Within RPBE, La5Ge3 [P63/mcm] is found to have a formation enthalpy of -0.70 eV per atom.
Within GGA-PBEsol, Li4V4Os4SnPb3 [P-43m] is found to have a formation enthalpy of 0.10 eV per atom.
Within HSE, SrZnO2 [P3121] is found to have a formation enthalpy of -2.14 eV per atom.
the magnesium zirconium oxide Mg₂ZrO₄ [#12] was studied in WC (remark: doubtful: it includes the strain energy of another functional's geometry), where its formation enthalpy equals -3.01 eV per atom.